Simulation summary

[DFT-r2SCAN] NdNi₂Al₃ (space group #191): PDOS(EF) of neodymium 5d orbitals per eV per atom of Nd = 0.64, PDOS(EF) of nickel 3d orbitals per eV per atom of Ni = 0.63, PDOS(EF) of aluminum 3p orbitals per eV per atom of Al = 0.40
[DFT-r2SCAN] Sc₂SeS₂ (space group #71), (011) surface: surface ionisation energy = 6.22 eV
[DFT-r2SCAN] Ni6GeSb (space group Pmm2): color coordinate L* = 78, a* (CIELAB colour) = 0.00, yellowness (b*) = 11, chroma C* = 11
[DFT-r2SCAN] Au₇ZnAl₂ (space group #139): EFG Vzz (Zn) = -0.27 ×10²¹ V/m², Zn-site field-gradient asymmetry parameter = 0.00, unsigned quadrupole coupling constant (QCC) of Zn = 0.788 MHz, highest pure quadrupole resonance frequency of zinc = 0.236 MHz, EFG Vzz (Al) = 0.62 ×10²¹ V/m², Al-site field-gradient asymmetry parameter = 0.00
[DFT-HSE06] Sr3CoPtO6 (space group C2/c): theoretical bandgap energy = 4.06 eV
[DFT-r2SCAN] MgPbP₂ (space group #122), +0.8% [001] uniaxial strain: electron band mass = 0.10 m0
[r2SCAN+U] BaNi₄O₈ (space group #166): maximum phonon frequency = 669 cm-1, ωLO,max at Γ = 664 cm-1, ⟨ωph⟩ = 411 cm-1, TD derived from the average phonon frequency = 788 K, largest gap in the vibrational density of states (VDOS) = 0 cm-1, ZPVE = 76.4 meV/atom
[DFT-r2SCAN] CaHfWO₆ (space group #163): average self-force constant of Ca = 98 N/m, average self-force constant of Hf = 381 N/m, average self-force constant of W = 623 N/m, average self-force constant of O = 231 N/m
[DFT-r2SCAN] Na₄IrO₄ (space group #87): theoretical smallest direct gap = 1.08 eV, bandgap calculated with spin–orbit coupling (SOC) = 0.96 eV
[r2SCAN with HSE06 band edges] Cu2ZnSiTe3S (space group Cm), N on S's site, in the growth that favours it most: defect formation energy at the valence band maximum (q = 0) = 2.98 eV, defect formation energy at the valence band maximum (q = -1) = 3.02 eV
[DFT-r2SCAN] AgBi₂IrO₆ (space group #146): average QTAIM charge of Ag = 0.66 e, average QTAIM charge of Bi = 2.02 e, average QTAIM charge of Ir = 1.82 e, average QTAIM charge of O = -1.09 e
[DFT-HSE06] GaAl₂B₂N₅ (space group #44): softest optical mode frequency at q = 0 (negative if unstable) = 187.2 cm-1
[DFT-r2SCAN] Na2PdS2 (space group Cmc21): position of the strongest infrared absorption band = 309 cm-1, highest infrared intensity among the vibrational modes = 427 km/mol, IR intensity summed over all modes = 979 km/mol, highest longitudinal-optic (LO) polar mode frequency = 348 cm-1
[DFT-r2SCAN] Hf₃Co₂Ru (space group #123): n(Hf 5d) per atom summed over filled states = 3.1, DOS-weighted average of E − EF over occupied Hf 5d states = -2.74 eV, n(Co 3d) per atom summed over filled states = 7.8, DOS-weighted average of E − EF over occupied Co 3d states = -2.51 eV, n(Ru 4d) per atom summed over filled states = 7.4, DOS-weighted average of E − EF over occupied Ru 4d states = -2.85 eV
[DFT-HSE06] CsAu(N3)4 (space group C2/c): theoretical smallest direct gap = 2.73 eV, bandgap calculated with spin–orbit coupling (SOC) = 2.67 eV, theoretical spin-orbit-corrected direct band-gap energy = 2.76 eV
[r2SCAN with HSE06 band edges] alpha-Mg₂C₃, substitutional Si impurity at the C site, Wyckoff site 4g, x = 0.21, y = 0.88, z = 0, growth conditions minimizing the defect's E_form: formation energy (EF = Eg/2) = 2.85 eV
[DFT-r2SCAN] Fe₅CoRh₂ (space group #139): theoretical bandgap energy = 0.00 eV
[DFT-r2SCAN] Ba₅RhAg₂O (space group #36): shortest Ba–O bond length = 2.38 Å, shortest Ba–Rh bond length = 2.80 Å, shortest Ba–Ag bond length = 3.46 Å
[r2SCAN+rVV10] Sc₄PBr₆ (space group #55): g(EF) = 0.23 per eV per atom
[DFT-r2SCAN] Mn₅Fe (space group #12): magnetic moment = 0.00 Bohr magnetons per atom
[DFT-r2SCAN] half-Heusler GdAuPb: Gd-projected spin moment magnitude from a calculation with spin-orbit coupling = 7.05 μ_B
[DFT-r2SCAN] Pr₂O₂Te (space group #139), T/K = 300: wavenumber below which vibrational modes carry 50% of the heat current = 73 cm-1, wavenumber below which vibrational modes carry 90% of the heat current = 374 cm-1
[r2SCAN+rVV10] AlSnSe (space group #166): density of states at the Fermi energy including spin-orbit interaction = 0.20 per eV per atom
[r2SCAN+rVV10] C₁₆H₁₂Br₂N₂ (space group #9): average Bader volume of C = 10.0 Å^3, average Bader volume of H = 6.5 Å^3, average Bader volume of N = 14.7 Å^3, average Bader volume of Br = 36.0 Å^3